Calculated properties

crystal, space group, functional, result
Ag3Sb, Pmmn, GGA-PBE, volume of the conventional unit cell 161.7 Å³; number of formula units Z 2
In2Tl2Al3Bi7, R3m, SevenNet-0 (machine-learned potential), "unit cell volume (hexagonal axes, 42 atoms) 1595 Å³"
Cr3NbO7, P-1, PBE+U, conventional cell volume 250.4 Å³; number of formula units Z 2
CdI2-type nickel(IV) oxide, -, r²SCAN+U, unit cell volume 30.81 Å³; number of atoms in the cell 3
AgHg2InS4, I-42m, HSE06 hybrid DFT, volume of the conventional unit cell 406.7 Å³; number of atoms in the cell 16
CsBrCl2, P63/mmc, GGA-PBEsol, unit cell volume 393.6 Å³; number of atoms in the cell 8
CaSiO2, P21, r2SCAN meta-GGA, unit cell volume 1187 Å³; number of formula units Z 20; volume per atom 14.84 Å³
RbYNi4As4, P4/nmm, r2SCAN meta-GGA, volume of the unit cell 376.2 Å³; number of atoms in the cell 20
Sn6C, P-31c, rev-vdW-DF2, volume of the conventional unit cell 333.7 Å³; number of formula units Z 2
TaHfMoC3, P3m1, GGA-PBE, unit-cell volume 67.95 Å³; number of formula units Z 1
Sc5Zr5Ge6, Amm2, r2SCAN meta-GGA, conventional cell volume (Z = 2) 630.7 Å³
GdVN2S, Cmcm, GGA-PBE, cell volume 279.2 Å³; number of formula units Z 4
Li2MgSi, F-43m, GGA-PBEsol, volume of the conventional unit cell 254.1 Å³; number of atoms in the cell 16; volume per atom 15.88 Å³
RbAsH2, Pc, r2SCAN meta-GGA, unit cell volume (Z = 2) 170.5 Å³
CaZrN2, I41/amd, HSE12s, volume of the unit cell 207.8 Å³; number of formula units Z 4
BaNi2Si, Pmmn, r2SCAN meta-GGA, volume of the conventional unit cell 158.1 Å³; number of atoms in the cell 8; volume per atom 19.76 Å³